{"compound": "MnBe3", "space_group": "Pm-3m", "method": "DFT (LDA)", "magnetic moment per formula unit [μB]": 0.74}
{"compound": "RuAgF₆", "space_group": "P3̄1c", "method": "B1WC", "remark": "other calculations of this phase find no net moment", "net moment [μB per formula unit]": 3.00}
{"compound": "Ag2TeS3", "space_group": "Cc", "method": "r2SCAN+rVV10", "magnetic moment [μB/formula unit]": 0.00}
{"compound": "Al₂RhSe₅", "space_group": "C2/m", "method": "DFT (r2SCAN)", "net moment per formula unit [μB]": 0.00}
{"compound": "rocksalt HoN", "method": "DFT (PBEsol)", "remark": "other calculations of this phase find no net moment", "magnetic moment [μB/formula unit]": 4.00}
{"compound": "TiOBr", "space_group": "Pmmn", "method": "HSE06+D3", "magnetic moment per formula unit [μB]": 0.00}
{"compound": "Fe₃Co₂Mn", "space_group": "P4/mmm", "method": "optB88-vdW", "remark": "another spin order may be lower", "net magnetic moment [μB/formula unit]": 11.77}
{"compound": "Cs₂LiV₃F₁₂", "space_group": "R3̄", "method": "r2SCAN+U", "net magnetic moment [μB per formula unit]": 6.00}
{"compound": "HoAgSe₂", "space_group": "I4₁md", "method": "DFT (r2SCAN)", "remark": "4f moments left out", "total magnetic moment per formula unit [μB]": 0.00}
{"compound": "Hf₇ZrO₁₆", "space_group": "P1", "method": "DFT (r2SCAN)", "total spin moment per formula unit [μB]": 0.00}
{"compound": "Ca3Nd2Zn7", "space_group": "Pbcm", "method": "DFT (r2SCAN)", "remark": "4f moments left out", "net moment [μB per formula unit]": 0.00}
{"compound": "Fe₃Se", "space_group": "Cmcm", "method": "optB88-vdW", "remark": "another spin order may be lower", "magnetic moment [μB/formula unit]": 7.79}
{"compound": "HT-Li₃InBr₆", "method": "HSEsol", "net magnetic moment per formula unit [μB]": 0.00}
{"compound": "CsCd₂VCl₈", "space_group": "P1̄", "method": "r2SCAN+U+rVV10", "net moment [μB per formula unit]": 0.00}
{"compound": "Nd₂FeO₄", "space_group": "I4/mmm", "method": "HSEsol", "remark": "another spin order may be lower", "total magnetic moment [μB per formula unit]": 9.98}
{"compound": "SrAuIn", "space_group": "Pnma", "method": "DFT (PBEsol)", "total spin moment [μB per formula unit]": 0.00}